* Br6 Mo1 Tl1 (space group Fm-3m, No. 225): PBEsol+DMFT calculated E_gap 0.0 eV
* Cu2 Pt1 Ti1 (space group Cmcm, No. 63): PBEsol ρ(300 K) 62 micro-ohm cm
* Sc2MnSi3 (space group P63/mmc): r2SCAN Sc 3d projected DOS at the Fermi level (states/eV per Sc atom) 0.54, Mn 3d projected DOS at the Fermi level (states/eV per Mn atom) 0.76, Si 3p projected DOS at the Fermi level (states/eV per Si atom) 0.11
* Nb2 S4 Se2 Ta1 (space group P3m1, No. 156): r2SCAN+rVV10 density of states at the Fermi level with spin-orbit coupling 0.46 per eV per atom
* Mg1 Mn1 O8 W2 (space group P2, No. 3), up-up-down magnetic order: PBEsol+SOC magnetization M 0.1 μB/atom
* Cr1 O4 Sn1 (space group P21/c, No. 14), at T = 600 K: r2SCAN+U lattice thermal conductivity κL of an individual 100 nm crystallite along the a axis 5.1 W/(m K), intragranular κ_lat along the b axis (grain size 100 nm) 5.0 W/(m K), intragrain lattice thermal conductivity along c for a grain size of 100 nm 5.8 W/(m K)
* SrCuScTe3 (space group P21/m): r2SCAN+rVV10 effective electron mass in the b direction 0.30 mₑ, me*[100] 0.46 mₑ, electron effective mass perpendicular to the ab plane 31 mₑ
* B12 Sc1 Sr1 (space group P4/mmm, No. 123): r2SCAN density of electronic states at εF 0.096 per eV per atom